Computed values

Within PBE, BaMn₂O₃ in Immm is found to have a unit-cell volume of 168.8 Å³ and a number of atoms in the cell of 12.

Within MACE-MPA-0 (machine-learned potential), MnRu2Zn in Fm-3m (remark: not the ground state) is found to have a unit cell volume of 215.5 Å³ and a number of atoms in the cell of 16.

Within PET-MAD-S 1.6 (machine-learned potential), Ga3AlN3As in Pm is found to have a cell volume of 107.4 Å³, a number of formula units Z of 1 and a volume per atom of 13.42 Å³.

Ba4BiTe2I in I4/mmm was studied in PET-MAD-S 1.6 (machine-learned potential), where its unit cell volume equals 716.9 Å³ and its number of formula units Z equals 2.

Within r2SCAN, MgCd₃SeTe₃ in Cm is found to have a conventional cell volume of 530.3 Å³ and a number of formula units Z of 2.

B1 silver chloride was studied in PBEsol, where its unit cell volume equals 161.4 Å³ and its number of atoms in the cell equals 8.

PdCu in Pnma was studied in MEAM (force field), where its unit cell volume equals 203.6 Å³ and its number of atoms in the cell equals 16.

Within PET-OMat-S (machine-learned potential), La₂CoIn₅Ga₅ in I-4m2 is found to have a volume of the conventional unit cell of 621.2 Å³ and a number of formula units Z of 2.

Within r2SCAN, NaAc₃Pt₈ in R3m is found to have a unit cell volume (hexagonal axes, Z = 3) of 732.6 Å³.

Within HSE06, IrC2 in Immm is found to have a cell volume V (6 atoms) of 59.20 Å³.

Sc₃PtZn₃Si₂ in P-62m was studied in MACE-MPA-0 (machine-learned potential), where its cell volume V (9 atoms) equals 153.2 Å³ and its volume per atom equals 17.02 Å³.

Ti₂AgC in P6₃/mmc was studied in r2SCAN, where its conventional cell volume equals 112.9 Å³ and its number of formula units Z equals 2.

Within r2SCAN, Li₂Ba₂BeSi₅O₁₄ in P2 is found to have a cell volume of 293.0 Å³, a number of atoms in the cell of 24 and a volume per atom of 12.21 Å³.

Within r2SCAN, MgRu2ZnGa2 in P-3m1 is found to have a unit cell volume (6 atoms) of 85.67 Å³ and a volume per atom of 14.28 Å³.

Within mBEEF, BaCu2S2 in I41/amd is found to have a unit cell volume of 515.8 Å³, a number of atoms in the cell of 20 and a volume per atom of 25.79 Å³.

TiSn₂Se₆ in C2/m was studied in r2SCAN+rVV10, where its unit cell volume equals 458.3 Å³, its number of atoms in the cell equals 18 and its volume per atom equals 25.46 Å³.

Within r2SCAN, V4WRu in P4/mmm is found to have a unit cell volume (6 atoms) of 81.66 Å³.

Within PET-OMAD-S (machine-learned potential), SnGe₂Si₅ in Cm is found to have a unit cell volume of 354.8 Å³ and a number of formula units Z of 2.

MgCrF5 in C2/c was studied in PBE+U, where its unit-cell volume equals 352.8 Å³, its number of formula units Z equals 4 and its volume per atom equals 12.60 Å³.

Li₃BiNi₂O₆ in C2/m was studied in PBE+U, where its conventional cell volume equals 243.1 Å³, its number of formula units Z equals 2 and its volume per atom equals 10.13 Å³.

Within revPBE, Li₄NCl in R-3m is found to have a unit-cell volume (hexagonal axes, 18 atoms) of 246.7 Å³.

Cs₂CuTaSe₄ in P2/c was studied in r2SCAN+rVV10, where its volume of the conventional unit cell (16 atoms) equals 526.1 Å³.

Within PBE0, KGeO₆I in P312 is found to have a conventional cell volume (Z = 1) of 132.5 Å³.

Ba2PaSbS6 in P4/mmm was studied in r2SCAN+rVV10, where its cell volume V equals 281.8 Å³ and its number of atoms in the cell equals 10.

ordered Al₀.₂₅In₀.₅Ga₀.₂₅Te₀.₅Se₀.₅ in C2 was studied in AM05, where its volume of the conventional unit cell (16 atoms) equals 452.7 Å³.

ordered Hf₀.₅Ti₀.₅O₂ in Pmc2₁ was studied in PET-OMAD-S (machine-learned potential), where its unit-cell volume equals 219.7 Å³ and its number of atoms in the cell equals 12.

Li2O in P63/mmc was studied in r2SCAN, where its unit cell volume (6 atoms) equals 45.72 Å³.

KTl3CrF5 in R32 was studied in r2SCAN+U, where its unit cell volume (hexagonal axes, Z = 3) equals 710.7 Å³.

Within r2SCAN, TbY4N5 in I4/mmm is found to have a unit cell volume (Z = 2) of 294.6 Å³.

Within PET-OMAD-S (machine-learned potential), Ca2HgNBi in P4/mmm is found to have a unit cell volume (Z = 1) of 108.1 Å³.

palladium dioxide in Pnnm was studied in r2SCAN, where its cell volume V equals 62.70 Å³, its number of atoms in the cell equals 6 and its volume per atom equals 10.45 Å³.

Within HSE06+D3, InSbSTe₂ in Pm is found to have a cell volume (10 atoms) of 288.4 Å³.